Calculated properties

We ran r2SCAN+U+rVV10 on Cl₆RuV (P31m) and found that its formation energy is -1.1 eV/atom.

When Fe₆MnNi₇ (P4/mmm) is calculated with HSE06 (remark: doubtful: it includes the strain energy of another functional's geometry), the formation energy is -0.1 eV/atom.